* Ba3Ru2O7 in I4/mmm: DFT-r2SCAN compression modulus 135 GPa
* CoMn2SnTi4(01-15) surface in R-3m: DFT-r2SCAN specific surface energy 1.8 J m-2
* In8Ni7Pr4 in Cmmm: DFT-r2SCAN In 5p electron count per atom (filled states) 2.2, DOS-weighted average of E − E_F over occupied In 5p states -2.77 eV
* Pd5RuY6 in Cmmm: DFT-r2SCAN atomic volume 21 A^3/atom
* B4InNP4 in R3m: SG4 E_f -0.3 eV/atom
* non-crystalline Ge36Te28Se36 (at.%): r2SCAN with HSE06's shift (remark: a learned potential made the glass) index of refraction at 1550 nm 3.268
* AlMo2O8Tl in P-3m1: LC-ωPBE atomic volume 17 A^3/atom
* AgLaSe3Sr in P21/m: r2SCAN+rVV10 shifted to the HSE06 gap calculated absorption edge offset above E_g 0.10 eV, optical absorption edge at 10 μm⁻¹ (direct transitions only) 3.21 eV, α_dir(589 nm) 1.4 per μm, limiting efficiency of a 0.5-micrometre-thick solar cell based on the direct absorption spectrum 17.6 %
* AmLi3Sb2 in P-3m1, 300 K: DFT-r2SCAN percentage ratio of third-order to harmonic forces under classical thermal sampling 24, percent 4-phonon contribution to τ⁻¹ of heat-carrying phonons 18, coherence contribution to lattice thermal conductivity in percent 2
* AgMnO2 in C2/m, +2% (100) biaxial strain, out-of-plane dimension fixed: DFT-PBEsol (remark: not the ground state) density of states N(E) averaged over approximately E_F ± 0.2 eV 0.167 states/eV per atom, average Fermi velocity 2.231 10⁵ m/s, spin polarisation near the Fermi level 50.35 %, maximum local spin moment 3.353 μB, elastic strain energy 11.26 meV atom⁻¹, average in-plane stress (tensile positive) 7.112 GPa
* CrCo2Sn in Fm-3m: RPA@PBEsol (remark: doubtful: it includes the strain energy of another functional's geometry) E_f 0.0 eV/atom
* CdMg2Se3 in Cc: r2SCAN + spin-orbit coupling valence-band spin-orbit splitting Δ_SO 0.36 eV, VB spin splitting 0.00 meV, magnitude of the conduction-band spin splitting 0.00 meV